DFT results

When cubic Ca$_2$Sn is calculated with r²SCAN, the highest infrared-active longitudinal optical mode frequency is 182 cm^-1.
When InGaThBr$_6$ (indium gallium thorium bromide) (P-31c) is calculated with r²SCAN+rVV10, the hole eff. mass (ab plane) is 0.89 m₀ and the m*$_h$,∥c is 2.5 m₀.
We ran r²SCAN on Ga$_2$PbTe$_4$ (gallium lead telluride) (C2/m) and found that its frequency of the lowest Γ-point optical mode (negative values denote imaginary frequencies) is 27.68 cm^-1.
When the (011) surface of Na$_2$NiCrF$_7$ (sodium nickel chromium fluoride) (Imma) (2 F (out of 3 F) termination above F, from the bulk band edges) is calculated with r²SCAN+U, the valence band maximum below the vacuum level is 7.45 eV.
We ran r²SCAN+DMFT at 600 K with a fixed double counting on Ca$_3$Ru$_4$Ge$_4$ (calcium ruthenium germanide) (I-43m) and found that its magnetic-ion contribution to the states at the poorer edge of the DMFT gap (0 if there is no gap or a wide band sets it) is 0.00 %.
When Cs$_{16}$ClF$_{15}$(321) surface (Fm-3m) is calculated with r²SCAN (remark: perhaps lowered by a distortion), the surface energy γ is 0.19 J/m2.
When La6MoO12 (R-3) is calculated with r²SCAN (remark: without LO-TO splitting), the ω$_{max}$(Γ) is 722 cm^-1.
We ran r²SCAN on Rh$_4$Ir$_5$Pt intermetallic (C2/m) and found that its stiffness matrix element C$_{46}$ is -17.2 GPa.